DFT results

crystal	symmetry	functional	remark	magnetic moment [μB/atom]
manganese platinum oxide (MnPtO4)	P2/c, no. 13	r²SCAN+U	-	0.00
silver cadmium gallium telluride (Ag5Cd4Ga9Te20)	R3, no. 146	r²SCAN+rVV10	-	0.00
potassium copper fluoride (KCuF5)	Immm, no. 71	r2SCAN meta-GGA	-	0.00
cesium erbium cadmium telluride (CsErCdTe3)	Cmcm, no. 63	r²SCAN+rVV10	4f moments left out	0.00
Ti3Ir2Sn3 intermetallic	P-62m, no. 189	r2SCAN meta-GGA	-	0.05
Zr2Ti intermetallic	P-62m, no. 189	r2SCAN meta-GGA	-	0.00
RhCuAl2 intermetallic	Cmme, no. 67	r²SCAN+rVV10	-	0.00
MoCoPt6 intermetallic	P4/mmm, no. 123	r²SCAN-L	not the ground state	0.00
1T-HfS2	P-3m1	rev-vdW-DF2	-	0.00
sodium lithium nickel oxide (NaLiNi2O4)	P-1, no. 2	DFT (PBEsol)	-	0.25
Ti3Ta2Co2 intermetallic	C2/m, no. 12	r2SCAN meta-GGA	-	0.08
α-Mn2O7V2	-	r²SCAN+U	-	0.91